When rhombohedral KAc2Cl7 (R-3m) is calculated with HSE06, the calculated minimum vertical gap between the valence and conduction bands is 6.38 eV, the calculated Eg (with SOC) is 6.37 eV and the calculated minimum direct band gap with spin-orbit coupling is 6.38 eV.

We ran r²SCAN with HSE06 band edges on a missing Sb atom (v_Sb) in half-Heusler ScNiSb and found that its unpaired-spin count for q = +1 is 0.00 and its unpaired-spin count for q = 0 is 1.

When ZrTi2O3 (P-62m) is calculated with r²SCAN+U, the atomic volume is 11.4 Å³/atom.

When the Zr-F pair (Zr_La–F_O) in hexagonal La2O3 is calculated with HSE06, the net spin moment at charge +2 is 0 μ_B, the net spin moment at charge +1 is 1 μ_B and the net spin moment at charge 0 is 0 μ_B.

When cubic BaRhSn (P213) is calculated with r2SCAN, the wavelength of the reflectance dip is 400 nm and the reflectance at the dip is 34 %.

We ran r²SCAN+U on monoclinic Cu3O2F2 (P21/c) and found that its atomic volume is 11.4 Å³/atom.

We ran r2SCAN on rhombohedral LuAlO3 (R-3c) and found that its 2p orbital population per O atom (occupied states) is 5.1 and its band center ε_2p − E_VBM of occupied O states is -2.45 eV.

We ran HSE06 on monoclinic Sr4Dy2NiAl2O11 (C2/m) (remark: 4f levels left out) and found that its calculated bandgap is 4.29 eV.

We ran BEEF-vdW on LuWO4 (P2/c) (at 20 GPa) and found that its atomic volume is 11.0 Å³/atom.

When RuCoPbO6 (P312) is calculated with HSE06, the net magnetization is 0.33 Bohr magnetons per atom.

When tetragonal BaMg8Al4 (I4/mmm) is calculated with r2SCAN, the Ba 5d partial density of states at the Fermi level per eV per Ba atom is 0.60 and the Al 3p partial density of states at the Fermi level per eV per Al atom is 0.41.

We ran PBEsol on MgCrAlO4 (Imma) and found that its net magnetization is 0.43 Bohr magnetons per atom.

We ran PBEsol on stannite-type Cu2CdSnTe4 (+1.5% [100] uniaxial strain) and found that its lowest zone-centre optic mode frequency (negative when imaginary) is 41.61 cm-1.

When rhombohedral Rb2Au6SnPb (R3m) is calculated with r2SCAN, the reflectivity at 589 nm is 46.51 %, the refractive index at a wavelength of 589 nm is 2.577, the k at 589 nm is 2.545, the refractive index at a wavelength of 193 nm is 1.027 and the k at 193 nm is 1.365.

We ran G0W0 from r²SCAN on triclinic ordered Ba0.5Sr1.5BiFeO6 (P1) (start: r²SCAN) and found that its r2SCAN+G0W0 band gap is 1.31 eV, its energy separation between spin-up and spin-down conduction band edges from one-shot GW on r2SCAN is 0.00 eV and its energy separation between the spin-up and spin-down valence band maxima in single-shot GW starting from r2SCAN is 0.00 eV.

When C11H12N4O3S (P-1) is calculated with r²SCAN+rVV10, the stiffness coefficient c24 is -2.5 GPa, the stiffness coefficient c25 is 6.4 GPa, the stiffness coefficient c26 is -1.9 GPa, the stiffness coefficient c34 is -3.2 GPa, the stiffness coefficient c35 is 5.1 GPa and the stiffness coefficient c36 is 0.1 GPa.

When trigonal BaNi(PO4)2 (P-3) (for T = 300 K) is calculated with r²SCAN+U, the median mean free path of heat carriers is 16 nm, the median heat-carrier speed is 3.0 km s⁻¹ and the median relaxation time τ of the heat carriers is 6.3 ps.

When Cs2Li4MoO6 (P-3m1) is calculated with r2SCAN, the atomic volume is 13.2 Å³/atom.

We ran r²SCAN+rVV10 on monoclinic C4H4Ag2O4S (P21/c) and found that its mh at 7° to the (001) plane normal is 1.4 m_0, its hole eff. mass (b direction) is 5.8 m_0 and its valence-band hole effective mass at an angle of 7° to a is 6.5 m_0.

When ScMn2Al5 (I4/mmm) is calculated with r²SCAN, for the best-conducting or the mean polarisation (remark: above a zero of ε1 at 0.61 eV that is too damped to count), the lowest plasmon energy (best-conducting or mean polarization) is 16.43 eV.

We ran r²SCAN + SOC on electrons in trigonal SrMg2P2 (P-3m1) and found that its Seebeck coefficient S at T = 900 K and doping concentration 1e+18 cm⁻³ is -670 μV/K, its Seebeck coefficient S at T = 900 K and doping concentration 1e+19 cm⁻³ is -472 μV/K, its Seebeck coefficient S at T = 900 K and doping concentration 1e+20 cm⁻³ is -277 μV/K and its Seebeck coefficient S at T = 900 K and doping concentration 1e+21 cm⁻³ is -103 μV/K.

When tetragonal Sc3Ni2Cd (P4/mmm) is calculated with LAK (remark: doubtful: it includes the strain energy of another functional's geometry), the ΔEf is -0.33 eV/atom.

We ran r²SCAN+rVV10 on SrPuO2(TeO3)2 (C2/m) and found that its E_exf per unit area is 40.7 meV/Å², its E_exf is 105 meV atom⁻¹ and its ionization potential of the 2D sheet is 5.77 eV.

We ran PBEsol on cubic Ba2SnTiO6 (Fm-3m) and found that its energy relative to the P4/mmm phase is -8.68 meV atom⁻¹.

When trigonal BaLaIr (P-3m1) is calculated with r²SCAN+rVV10, the 5p orbital population per Ba atom (occupied states) is 5.9, the normalized first moment of the occupied Ba 5p projected density of states about EF is -14.18 eV, the 5d orbital population per La atom (occupied states) is 2.3, the normalized first moment of the occupied La 5d projected density of states about EF is -2.46 eV, the 4f orbital population per La atom (occupied states) is 0.2 and the normalized first moment of the occupied La 4f projected density of states about EF is -2.42 eV.

When PdCl3 (C2/c) is calculated with r2SCAN, the me* is 0.97 m_0.

We ran r²SCAN with HSE06 band edges on a vanadium-on-Ca substitution in orthorhombic Ca3SiO (Imma) (at (0.25, 0.52, 0.25), Wyckoff 8g, synthesis conditions most conducive to this defect) and found that its formation energy ΔEf with the Fermi level at the center of the bandgap is 1.92 eV.

We ran r2SCAN on monoclinic AgCO3 (C2/c) and found that its energy above hull (E_hull) is 7 meV atom⁻¹, its E_coh is 4.72 eV/atom and its mass per unit volume is 4.78 g cm⁻³.

We ran r²SCAN with HSE06 band edges on a S-on-N substitution (S_N) in orthorhombic Si2ON2 (Cmc21) (at the chemical potential limit most favorable to the defect) and found that its ΔEf(q = +1) with the Fermi energy at the VBM is -0.65 eV, its ΔEf(q = 0) with the Fermi energy at the VBM is 4.46 eV, its ΔEf(q = -1) with the Fermi energy at the VBM is 8.64 eV, its ΔEf(q = -2) with the Fermi energy at the VBM is 14.22 eV and its ΔEf(q = -3) with the Fermi energy at the VBM is 19.95 eV.

When orthorhombic ordered Mg0.75Zn0.25S0.25Te0.25Se0.5 (Amm2) is calculated with HSE06, the calculated smallest direct gap is 1.842 eV and the mh* (harmonic average over directions) is 0.472 m_0.

When trigonal ordered Ba0.5Sr0.5CaOSe (P3m1) is calculated with LDA, the me* is 0.32 m_0.

When monoclinic NiAl2S4 (C2/m) is calculated with PET-OMat-S (machine-learned potential) (remark: not the ground state), the ΔEf is -0.77 eV/atom.